## Hg₂Cr₂O₈·H₂O [C2/c]
r2SCAN+rVV10 results
number of electrons in occupied 5d states per Hg atom: 9.8
Hg 5d-band center vs. VBM (occupied states): -4.64 eV
number of electrons in occupied 3d states per Cr atom: 3.9
Cr 3d-band center vs. VBM (occupied states): -3.72 eV
number of electrons in occupied 2p states per O atom: 4.8
O 2p-band center vs. VBM (occupied states): -2.53 eV